Computed values

crystal & symmetry & functional & distance to the next conduction band of its spin [eV] & hole mass [m_e] & hole density of states mass [m_e] & effective density of valence states at 300 K [per cm³] & distance to the next valence band of its spin [eV] \\
\hline
CoMgF4 & I4_1md & r2SCAN+U & 0.81 & 16 & 12 & 1.1e+21 & 0.11 \\